We ran r²SCAN on YHf2Ir2 [Fmmm] and found that its length of lattice vector a is 6.287 angstrom, its b lattice parameter is 6.292 angstrom, its unit-cell parameter c is 10.95 angstrom, its density is 12.74 g/cm³, its mean NN distance is 2.755 angstrom and its average distance between Hf and its 4 nearest neighbours is 2.668 angstrom.